Computed values

Be2TeS (I-42d, no. 122)
functional: r2SCAN meta-GGA
total spin moment per formula unit: 0.00 μB